DFT results

triclinic Mn₃Al₂Si₃(010) (P-1, #2), top layer Si, then MnAl₂ by DFT (r2SCAN) -> mean of the two principal surface stresses (tension positive) 1.5 N/m
Sc4RhPd2 (R-3m) by DFT (r2SCAN) (remark: metallic, and in good metals electrons carry most of the heat) -> B/G ratio 2.36, longitudinal sound velocity 5.11 km/s, transverse acoustic velocity 2.66 km/s, mean sound velocity v_m 2.98 km/s, Debye temperature 330 K, glass limit of κ_lat 0.80 W/(m K)